First-principles data

[GGA-PBEsol] Hf2CAl in R3m: volume of the conventional unit cell (hexagonal axes) = 195.4 Å³, number of atoms in the cell = 12
[SevenNet-0 (machine-learned potential)] MgZn2O3 in C2221: volume of the conventional unit cell = 297.3 Å³, number of atoms in the cell = 24
[GGA-PBEsol] Sn2CuAg2Co in Immm, orthorhombic (remark: not the ground state): volume of the conventional unit cell (Z = 2) = 207.3 Å³
[r²SCAN] Pb3CdCa5 in P63/mcm, hexagonal: volume of the conventional unit cell = 543.8 Å³, number of atoms in the cell = 18, volume per atom = 30.21 Å³
[rev-vdW-DF2] TaTiSe2Te2 in P-6m2, hexagonal: volume of the conventional unit cell = 146.6 Å³, number of formula units Z = 1, volume per atom = 24.43 Å³
[HSEsol] Ni10SnMn in C2/m, monoclinic: volume of the conventional unit cell (24 atoms) = 274.8 Å³
[rSCAN] CsZnAs in P4/nmm: volume of the conventional unit cell (Z = 2) = 172.1 Å³
[GGA-PBE] Sn2LiRb in Fd-3m, cubic: volume of the conventional unit cell = 2346 Å³, number of formula units Z = 16, volume per atom = 36.66 Å³
[GGA-PBE] CrHoN3 in C2/c, monoclinic: volume of the conventional unit cell = 531.6 Å³, number of atoms in the cell = 40, volume per atom = 13.29 Å³
[GGA-PBE] ZnCuNaS2 in P3m1, trigonal: volume of the conventional unit cell = 94.10 Å³, number of formula units Z = 1
[r²SCAN] Cu2SrGeSe4 in P3121, trigonal: volume of the conventional unit cell (Z = 3) = 578.2 Å³
[GGA-PBE] ordered AgBr0.75Cl0.25 in Pm-3m, cubic: volume of the conventional unit cell (8 atoms) = 194.0 Å³
[GGA-PBEsol] SnCuAsTe in R3m, rhombohedral: volume of the conventional unit cell (hexagonal axes) = 320.1 Å³, number of formula units Z = 3, volume per atom = 26.67 Å³
[r²SCAN] ErNi2Sn2 in P21/m: volume of the conventional unit cell = 188.4 Å³, number of formula units Z = 2
[r2SCAN+D3(BJ)] Sb2Se2Te in R-3m: volume of the conventional unit cell (hexagonal axes, Z = 3) = 431.1 Å³
[GGA-PBEsol] PtNiRu2Si2 in P4/mmm, tetragonal: volume of the conventional unit cell (6 atoms) = 75.57 Å³, volume per atom = 12.60 Å³
[PET-OMAD-S (machine-learned potential)] Al2PAs in P3m1, trigonal: volume of the conventional unit cell = 86.55 Å³, number of formula units Z = 1
[r²SCAN] Zn9Co2Ca in I41/amd, tetragonal: volume of the conventional unit cell (Z = 4) = 716.6 Å³, volume per atom = 14.93 Å³
[r2SCAN+rVV10] Sn2Pb3Se4Te in R3m, rhombohedral: volume of the conventional unit cell (hexagonal axes) = 872.3 Å³, number of formula units Z = 3
[GGA-PBE] GaIn2N3 in P3m1: volume of the conventional unit cell (Z = 2) = 175.5 Å³
[SevenNet-l3i5 (machine-learned potential)] Ca2SnTiO6 in P4/mmm: volume of the conventional unit cell = 125.9 Å³, number of formula units Z = 1, volume per atom = 12.59 Å³
[GGA-PBEsol] InZnSrGe2 in Imm2, orthorhombic: volume of the conventional unit cell = 224.5 Å³, number of formula units Z = 2
[HSE06] Be4SO3 in Imma, orthorhombic: volume of the conventional unit cell (Z = 4) = 285.2 Å³, volume per atom = 8.913 Å³
[r2SCAN+U] TiZrBa2O6 in Fm-3m, cubic: volume of the conventional unit cell (40 atoms) = 550.0 Å³
[r²SCAN] cesium azide (CsN3) in R-3m, rhombohedral: volume of the conventional unit cell (hexagonal axes) = 333.7 Å³, number of formula units Z = 3
[r2SCAN+rVV10] CaK2SiTe4 in I-42m, tetragonal: volume of the conventional unit cell = 540.6 Å³, number of atoms in the cell = 16, volume per atom = 33.79 Å³
[r²SCAN] Ta12Li3O31 in Pm, monoclinic: volume of the conventional unit cell (46 atoms) = 587.4 Å³
[r²SCAN] Na3Pd3In2 in P-62m: volume of the conventional unit cell (Z = 1) = 158.1 Å³
[GGA-PBEsol] alpha-IrV in Cmmm, orthorhombic: volume of the conventional unit cell (8 atoms) = 106.9 Å³
[r²SCAN] Mg4Y3 in I4/mmm, tetragonal: volume of the conventional unit cell (14 atoms) = 380.7 Å³, volume per atom = 27.19 Å³
[r2SCAN+rVV10+SOC] HfTi3In2Al2 in I4mm: volume of the conventional unit cell (16 atoms) = 286.8 Å³
[LDA] Zn3Sc2Ge in R-3m, rhombohedral: volume of the conventional unit cell (hexagonal axes) = 283.5 Å³, number of atoms in the cell = 18, volume per atom = 15.75 Å³